DFT results

DFT-PBEsol gives Ba2Au2SnAs (P-6m2) a volume per atom of 28.8 Å^3/atom.
DFT-r2SCAN predicts that Ru-1212 (Sr2GdCu2RuO8) (P4/mbm) (at 300 K) (remark: metallic, and in good metals electrons carry most of the heat; the lattice part leaves out scattering by electrons, so may be too high) has a lattice thermal conductivity along the a axis of 4.2 W/(m K), a κL along b of 4.2 W/(m K) and a κph ∥ c of 2.1 W/(m K).
r2SCAN+U predicts that Na2BaCrO4 (I-42m) has an electron density-of-states effective mass of 8.4 m_e, an effective density of states in the conduction band at 300 K of 6.1e+20 cm^-3, a CB1–CB2 separation within the CBM spin channel of 0.00 eV, a mh of 6.5 m_e, a valence band DOS mass of 8.6 m_e and a valence band effective density of states Nv at 300 K of 6.3e+20 cm^-3.
DFT-r2SCAN gives Hg2ZnS3 (Cmc2_1) a lattice thermal conductivity along the most conductive direction at 300 K (BTE, r2SCAN) of 1.02 W/(m K).
r2SCAN+U predicts that Cs2NpO2Br4 (C2/m) (remark: One compound that might be among its lowest competing phases, Cs7Np3O6Br12 (structure by analogy, space group I-43d, with 56 atoms in its primitive cell), went uncalculated, so the energy above the hull may be too low) has an energy above the ground-state hull of 28 meV atom⁻¹.
DFT-HSE06 predicts that interstitial Ti in tetragonal BaTiO3 (P4mm) (remark: By its imaginary polar vibration the perfect crystal would distort at 0 K, and these numbers are for the undistorted form) has a (3+/4+) thermodynamic transition level above the valence band edge of 2.17 eV and a (3+/4+) thermodynamic transition level below the conduction band edge of 1.18 eV.
r2SCAN+SOC predicts that Th3P4-type Hf3N4 has an intrinsic electrical conductivity divided by the relaxation time at 600 K of 3.3e-05 ×10¹⁸ per Ω m s and an intrinsic electrical conductivity divided by the relaxation time at 900 K of 0.0035 ×10¹⁸ per Ω m s.
DFT-r2SCAN predicts that YSc2Ga2N5 (R3m) has a volume per atom of 11.3 Å^3/atom.
DFT-r2SCAN gives InNbO3 (R3m) a magnetic moment per atom of 0.00 μ_B/atom.
r2SCAN+rVV10 with HSE06 band edges gives Fm-3m CaF2(111) on Cmcm InVO4(010) a VBO (CaF2 − InVO4) of -0.973 eV and a CBO (CaF2 − InVO4) of 3.87 eV.
DFT-HSE06 gives Sr2MnSbO6 (I4/m) (temperature: 300) (remark: without scattering by spins) a κph at 300 K along the most thermally conductive direction, from the BTE at the HSE06 level of 3.98 W/(m K), an average isotopically pure lattice thermal conductivity at 300 K (BTE, HSE06) of 3.73 W/(m K), a 300 K lattice thermal conductivity (LTC) along a from the Peierls–Boltzmann equation using HSE06 of 3.98 W/(m K), a κL along b at 300 K (BTE, HSE06) of 3.98 W/(m K) and a HSE06 lattice thermal conductivity κ_lat in the c direction at 300 K from the phonon Boltzmann equation of 3.21 W/(m K).
DFT-r2SCAN predicts that NbRhPt4 (Cmmm) has a reflectance at a wavelength of 450 nm of 65 %, a reflectance at a wavelength of 550 nm of 64 %, a reflectance at a wavelength of 633 nm of 64 % and a reflectance at a wavelength of 650 nm of 64 %.